[HSE06] CaNiUS3 in Cmcm: calculated VBM–CBM gap = 1.12 eV
[r²SCAN] BaCa2Al in Cmcm: average DOS within approximately ±0.2 eV of the Fermi level = 0.963 states/eV per atom, modulus of rigidity (Hill average) = 10.89 GPa, Young's modulus (Voigt–Reuss–Hill average) = 27.67 GPa, Poisson's ratio from the Hill-averaged bulk and shear moduli = 0.270, polycrystalline longitudinal sound velocity = 3.702 km s⁻¹, isotropic aggregate VS = 2.078 km s⁻¹